Simulation summary

We ran DFT (r2SCAN) on NpSi<sub>3</sub> [Pm-3m, No. 221] and found that its density is 8.24 g/cm³.
We ran hybrid DFT (HSE06) on CaP<sub>3</sub>NOF<sub>18</sub> [P3, No. 143] and found that its theoretical least direct gap is 5.09 eV.
We ran r2SCAN with HSE06 band edges on Ga on Ge's site in α-cristobalite GeO2 [P41212] and found that its emission width at 300 K (electron capture at charge 0) is 0.70 eV.
We ran PBEsol+D3 on a neutral Cl vacancy defect (next to 3 Cd) in a sheet of MgCd<sub>2</sub>Cl<sub>6</sub> (27-atom cell) (remark: doubtful) and found that its work function is 5.2 eV.